Calculated properties

| compound | space group | case | method | harmonic vibrational heat capacity at 298 K calculated with r2SCAN [J/(mol K)] | experiment |
|---|---|---|---|---|---|
| KAgSe | Cmcm | element: Ag | r2SCAN+rVV10, harmonic, at constant volume | 72.6 | - |
| calcite-type AlBO3 | R-3c | - | r2SCAN, harmonic, at constant volume | 69.0 | - |
| CeNiAl | P-62m | - | r2SCAN, harmonic, at constant volume | 70.2 | - |
| AlB2-type DyGa2 | - | element: Ga | r2SCAN, harmonic, at constant volume | 71.4 | - |
| Tb3Al | P6_3/mmc | - | r2SCAN, harmonic, at constant volume | 96.8 | - |
| AcAsS | P2_1/m | - | r2SCAN, harmonic, at constant volume | 71.1 | - |
| Ba2CuScO4 | P4/mmm | - | r2SCAN, harmonic, at constant volume | 168.8 | - |
| wurtzite MgSe | P63mc | - | r2SCAN, harmonic, at constant volume | 45.8 | MgSe (rock salt, Fm-3m): heat capacity = 47.98 J/(mol K) (298 K) |